compound	space group	case	functional	remark	result
Y2SrS4	Pnma, orthorhombic	Zr(Y), 4c site (0.08, 0.25, 0.9)	r2SCAN with HSE06 band edges	further charges may be stable	ZPL energy for hole capture by the 0 charge state 2.26 eV; Franck–Condon shift for hole capture at charge 0 0.41 eV; average vibrational quantum for hole capture by a center of charge 0 35 meV; Huang–Rhys factor (lower bound) for hole capture in the 0 charge state 11.7; classical barrier for nonradiative hole capture in charge state 0 2.09 eV; peak photon energy emitted if hole capture by the 0 charge state is radiative 1.85 eV
ZnBa2TeO6	R-3m, rhombohedral	V(Ba), 6c site (0, 0, 0.28)	r2SCAN with HSE06 band edges	The perfect crystal gains by a distortion that a defect or a carrier set off in another calculation, so it is probably unstable at 0 K, and these numbers are for the undistorted form	E_ZPL (electron capture, initial charge -1) 2.83 eV; relaxation energy for electron capture in charge state -1 1.38 eV; mean energy of the phonons coupled to electron capture by a center of charge -1 53 meV; lower bound to the Huang-Rhys S factor for electron capture at a centre in charge state -1 26.3; classical electron capture barrier for charge state -1 0.38 eV; peak emission energy E_em for electron capture at charge -1 (if radiative) 1.45 eV
magnesium imide (MgNH)	P6/m, hexagonal	C(N), 6k position, fractional coordinates 0.08, 0.35, 0.5	r2SCAN with HSE06 band edges	-	ZPL energy for hole capture by the -1 charge state 2.60 eV; Franck–Condon shift for hole capture at charge -1 0.83 eV; average vibrational quantum for hole capture by a center of charge -1 71 meV; Huang–Rhys factor (lower bound) for hole capture in the -1 charge state 11.6; classical barrier for nonradiative hole capture in charge state -1 0.95 eV; peak photon energy emitted if hole capture by the -1 charge state is radiative 1.77 eV
Ag3NSeO3	R3c, rhombohedral	N(O)	r2SCAN with HSE06 band edges	-	ZPL energy for hole capture by the -1 charge state 1.15 eV; Franck–Condon shift for hole capture at charge -1 0.24 eV; average vibrational quantum for hole capture by a center of charge -1 43 meV; classical barrier for nonradiative hole capture in charge state -1 0.84 eV; peak photon energy emitted if hole capture by the -1 charge state is radiative 0.90 eV; emission FWHM at 300 K for hole capture in charge state -1 0.29 eV